Simulation summary

- brownmillerite Sr2Co2O5 (space group Ima2, orthorhombic): LAK B0 103 GPa
- manganese iron oxide Mn3FeO8 (space group R-3m, rhombohedral): r²SCAN+U+rVV10 B0 80 GPa
- intermetallic Zr2Cu3Zn (space group P6_3/mmc, hexagonal): r2SCAN meta-GGA B0 117 GPa
- copper manganese fluoride CuMn2F9 (space group P-3m1, trigonal): r²SCAN+U B0 110 GPa
- intermetallic La2Rh2Cd (space group P4/mbm, tetragonal): DFT-LDA B0 96 GPa
- strontium magnesium zirconium sulfide Sr2MgZrS5 (space group Cmc2_1, orthorhombic): r2SCAN meta-GGA B0 39 GPa
- intermetallic MgIrCu (space group Imma, orthorhombic): r2SCAN meta-GGA B0 156 GPa
- intermetallic Zr2Ni3CuGa2 (space group P3m1, trigonal): SevenNet-0 (machine-learned potential) B0 150 GPa
- MgAgSb (space group F-43m): DFT (PBEsol) B0 67 GPa
- ZrPt2SSe5 (space group P3m1, trigonal): rVV10 B0 46 GPa
- scandium tantalum niobium carbide ScTa2NbC4 (space group P2/m, monoclinic): r2SCAN meta-GGA B0 287 GPa
- anti-K2NiF4-type Ca4Sb2O: r²SCAN+rVV10 B0 55 GPa